DFT results

We ran r2SCAN with HSE06 band edges on a praseodymium-for-magnesium substitution (PrMg) in MgBeSn2P4 [I-4] (remark: 4f levels left out) and found that its transition level above valence band (+1/-1) is 1.59 eV and its transition level below conduction band (+1/-1) is 0.28 eV.
We ran hybrid DFT (HSE06) on a lithium-for-cadmium substitution (LiCd) in Cd2SeS [P3m1] (position 1a, x/a = 0, y/b = 0, z/c = 0) (remark: further charges may be stable) and found that its transition level above valence band (+1/-1) is 0.17 eV and its transition level below conduction band (+1/-1) is 1.57 eV.